DFT results

formula & space group & method & result & measured \\
\hline
Al$_2$(CN$_2$)$_3$ & R-3c & DFT-r2SCAN & vibrational entropy S$_{vib}$ at T = 50 K 3 J/(mol K); vibrational entropy S$_{vib}$ at T = 100 K 20 J/(mol K); vibrational entropy S$_{vib}$ at T = 200 K 76 J/(mol K); vibrational entropy S$_{vib}$ at T = 298 K 131 J/(mol K); vibrational entropy S$_{vib}$ at T = 600 K 265 J/(mol K); vibrational entropy S$_{vib}$ at T = 1000 K 385 J/(mol K) & - \\
ZrAg$_2$Zn$_9$ & R-3m & DFT-r2SCAN & E above hull 63 meV per atom; energy of cohesion 2.15 eV atom⁻¹; DOS at E$_F$ 0.35 per eV per atom; γ$_{band}$ 10.0 mJ/(mol K²); volumetric mass density 8.14 g/cc & - \\
Ti$_6$In$_2$O & C2/m & r2SCAN, harmonic, at constant volume & harmonic heat capacity at 298 K by r2SCAN 202.5 J/(mol K) & - \\
Ba2In7Al & P-4m2 & DFT-r2SCAN & E above hull 17 meV per atom; energy of cohesion 2.91 eV atom⁻¹; DOS at E$_F$ 0.22 per eV per atom; γ$_{band}$ 5.2 mJ/(mol K²); volumetric mass density 6.23 g/cc & - \\
Ba$_2$Mg$_6$PdGa & R-3m & DFT-r2SCAN & E above hull 44 meV per atom; energy of cohesion 2.39 eV atom⁻¹; DOS at E$_F$ 0.44 per eV per atom; γ$_{band}$ 10.3 mJ/(mol K²); volumetric mass density 3.51 g/cc & - \\
SrPtZnSi$_2$ & I-4m2 & DFT-r2SCAN & E above hull 35 meV per atom; energy of cohesion 4.32 eV atom⁻¹; DOS at E$_F$ 0.30 per eV per atom; γ$_{band}$ 3.50 mJ/(mol K²); volumetric mass density 7.33 g/cc; heat of formation with spin-orbit effects included -0.651 eV atom⁻¹ & - \\
ZrRuIr$_2$ & P4/mmm & PBEsol+DMFT & electronic specific heat coefficient C$_{el}$/T 11.528 mJ/(mol K²) & - \\
CeMnAl2 & Cmcm & DFT-r2SCAN & E above hull 39 meV per atom; energy of cohesion 3.95 eV atom⁻¹; DOS at E$_F$ 0.26 per eV per atom; γ$_{band}$ 2.44 mJ/(mol K²); volumetric mass density 5.69 g/cc & - \\
WTi & Fd-3m & PBEsol+DMFT & electronic specific heat coefficient C$_{el}$/T 8.640 mJ/(mol K²) & - \\
Ru$_4$AlGe$_3$ & Im-3m & DFT-r2SCAN & linear CTE α$_{avg}$ (300 K) 10.56 10⁻⁶/K; mode-averaged Grüneisen parameter at room temperature 2.596; heat capacity at constant pressure (300 K) 190.72 J/(mol K); entropy S at T = 298.15 K 238.24 J/(mol K) & - \\
Zr$_6$CuP$_2$ & P-62m & DFT-r2SCAN & E above hull 67 meV per atom; energy of cohesion 5.77 eV atom⁻¹; DOS at E$_F$ 0.90 per eV per atom; γ$_{band}$ 18.99 mJ/(mol K²); volumetric mass density 6.56 g/cc & - \\
Zr$_6$Co$_{23}$ & Fm-3m & DFT-r2SCAN & heat capacity at constant volume (50 K) 125 J/(mol K); heat capacity at constant volume (100 K) 392 J/(mol K); heat capacity at constant volume (200 K) 609 J/(mol K); heat capacity at constant volume (298 K) 667 J/(mol K); heat capacity at constant volume (600 K) 708 J/(mol K); heat capacity at constant volume (1000 K) 719 J/(mol K) & - \\
Cu$_5$Al & Amm2 & DFT-r2SCAN & E above hull 37 meV per atom; energy of cohesion 3.94 eV atom⁻¹; DOS at E$_F$ 0.26 per eV per atom; γ$_{band}$ 3.60 mJ/(mol K²); volumetric mass density 8.01 g/cc & - \\
Ba$_3$Mn$_2$V$_4$O$_{14}$F$_2$ & C2/m & r2SCAN+U & heat capacity at constant volume (50 K) 108 J/(mol K); heat capacity at constant volume (100 K) 248 J/(mol K); heat capacity at constant volume (200 K) 403 J/(mol K); heat capacity at constant volume (298 K) 480 J/(mol K); heat capacity at constant volume (600 K) 572 J/(mol K); heat capacity at constant volume (1000 K) 605 J/(mol K) & - \\
EuY$_2$S$_4$ & Pnma & DFT-r2SCAN & E above hull 0.0 meV per atom; energy of cohesion 5.63 eV atom⁻¹; DOS at E$_F$ 0.25 per eV per atom; γ$_{band}$ 4.06 mJ/(mol K²); volumetric mass density 4.48 g/cc & EuY2S4 (Th3P4 type, I-43d): density 5 g/cm³ (pycnometer) \\
Ba$_3$Nb$_{16}$O$_{23}$ & Cmmm & DFT-r2SCAN & E above hull 0.0 meV per atom; energy of cohesion 6.78 eV atom⁻¹; DOS at E$_F$ 0.17 per eV per atom; γ$_{band}$ 16.4 mJ/(mol K²); volumetric mass density 6.90 g/cc & - \\
Sc(HCO$_2$)$_3$ (scandium formate) & R-3c & r2SCAN+rVV10 & vibrational entropy S$_{vib}$ at T = 50 K 25 J/(mol K); vibrational entropy S$_{vib}$ at T = 100 K 70 J/(mol K); vibrational entropy S$_{vib}$ at T = 200 K 152 J/(mol K); vibrational entropy S$_{vib}$ at T = 298 K 216 J/(mol K); vibrational entropy S$_{vib}$ at T = 600 K 358 J/(mol K); vibrational entropy S$_{vib}$ at T = 1000 K 488 J/(mol K) & - \\
Cu$_2$MnGeTe$_4$ & I-42m & r2SCAN+rVV10 & vibrational entropy S$_{vib}$ at T = 50 K 55.2 J/(mol K); vibrational entropy S$_{vib}$ at T = 100 K 135.2 J/(mol K); vibrational entropy S$_{vib}$ at T = 200 K 252.0 J/(mol K); vibrational entropy S$_{vib}$ at T = 298 K 326.4 J/(mol K); vibrational entropy S$_{vib}$ at T = 600 K 463.2 J/(mol K); vibrational entropy S$_{vib}$ at T = 1000 K 564.8 J/(mol K) & - \\
V$_2$Ru$_5$Ir & Amm2 & DFT-r2SCAN & E above hull 45 meV per atom; energy of cohesion 6.20 eV atom⁻¹; DOS at E$_F$ 1.04 per eV per atom; γ$_{band}$ 19.52 mJ/(mol K²); volumetric mass density 12.28 g/cc; heat of formation with spin-orbit effects included -0.212 eV atom⁻¹ & - \\
Ni$_9$AlSn$_2$ & P4/mmm & DFT-r2SCAN & E above hull 11 meV per atom; energy of cohesion 4.55 eV atom⁻¹; DOS at E$_F$ 0.50 per eV per atom; γ$_{band}$ 14.0 mJ/(mol K²); volumetric mass density 9.12 g/cc; heat of formation with spin-orbit effects included -0.219 eV atom⁻¹ & - \\
Sr$_2$Pd$_4$AlSn$_3$ & P-4m2 & DFT-r2SCAN & E above hull 55 meV per atom; energy of cohesion 4.08 eV atom⁻¹; DOS at E$_F$ 0.53 per eV per atom; γ$_{band}$ 12.5 mJ/(mol K²); volumetric mass density 7.27 g/cc; heat of formation with spin-orbit effects included -0.743 eV atom⁻¹ & - \\
CaIrZnGe$_2$ & I-4m2 & DFT-r2SCAN & E above hull 90 meV per atom; energy of cohesion 4.16 eV atom⁻¹; DOS at E$_F$ 0.49 per eV per atom; γ$_{band}$ 5.75 mJ/(mol K²); volumetric mass density 8.10 g/cc; heat of formation with spin-orbit effects included -0.470 eV atom⁻¹ & - \\
Ba$_3$Ag$_2$Zn$_3$ & Cmcm & DFT-r2SCAN & E above hull 33 meV per atom; energy of cohesion 2.26 eV atom⁻¹; DOS at E$_F$ 0.76 per eV per atom; γ$_{band}$ 14.24 mJ/(mol K²); volumetric mass density 5.55 g/cc & - \\
In$_3$NPAs & Imm2 & DFT-PBEsol & min. optical phonon freq. at Γ (imag. as negative) 46.28 cm^-1; linear CTE α$_{avg}$ (300 K) 4.145 10⁻⁶/K; mode-averaged Grüneisen parameter at room temperature 0.573; heat capacity at constant pressure (300 K) 135.18 J/(mol K); entropy S at T = 298.15 K 196.98 J/(mol K) & - \\